Compound, Space group, System, Theory, Remark, Result
C7H5ClO2Os, P21/c, -, r²SCAN+rVV10, -, volume per atom 12.2 Å³/atom
CdInSbS, R3m, at 300 K, r²SCAN+rVV10, -, lattice contribution to the thermal conductivity 6.9 W/mK; isotope-pure lattice thermal conductivity (LTC) 7.0 W/mK; lattice thermal conductivity at a crystallite size of 100 nm 3.2 W/mK; phonon thermal diffusivity Dph 5.2 mm²/s; CV/V 1.32 MJ/(m³ K); heat-capacity-weighted anharmonic linewidth-to-frequency ratio in percent 1.7
As3B6PSb2, P3m1, -, GGA-PBEsol, -, arithmetic mean of the Voigt and Reuss shear moduli 109.6 GPa; VRH-averaged elastic modulus E 256.2 GPa; elastic stiffness coefficient c11 282.4 GPa; elastic stiffness coefficient c12 55.99 GPa; elastic stiffness coefficient c13 41.89 GPa
CoZnSn, Cmcm, -, r²SCAN, -, magnetization M 0.00 μB/atom
O9P2Te2, Cc, "tellurium-site tin, site 4a at 0.03 0.47 0.06", DD-RSH-CAM, further charges may be stable, acceptor ionization energy (0/-) 4.33 eV; Ec − ε(0/-) 2.18 eV; ε(-/2-) − Ev 4.33 eV; Ec − ε(-/2-) 2.18 eV
Cd5Mg2STe6, R3m, "+2.4% biaxial strain in the (0001) plane, other dimensions held", GGA-PBEsol, -, energy relative to the unstrained structure 10.47 meV atom⁻¹; average in-plane stress (tensile positive) 2.049 GPa
P4/mmm TiAl (110)/I4/mmm Bi2O2Se (103), -, -, r²SCAN+rVV10, this method failed a lab check: work of separation, ideal work of separation (W_sep) 2.20 J/m^2
scandium zirconium nitride ScZr5N6, C2/m, -, r²SCAN, -, volume per atom 11.9 Å³/atom
intermetallic YPd6Cu5, Cmmm, -, r²SCAN, -, density of states at the Fermi level 0.24 per eV per atom
Na4Pm3YS8, R-3m, -, r²SCAN shifted to the HSE06 gap, -, long-wavelength limit of the optical refractive index n∞ 2.23; ε_inf 4.98; refractive index n (λ = 589 nm) 2.35; birefringence Δn at long wavelengths 0.120; optical birefringence at 589 nm 0.148; constringence 14
intermetallic CaLaAlSn, Amm2, on the lattice of CaLaGaSn, GGA-PBEsol, -, polycrystalline transverse sound velocity 2.454 km s⁻¹; θD^el 266.9 K
FrHg2F7, Cmmm, -, r²SCAN+rVV10, -, N(EF) with SOC 0.26 per eV per atom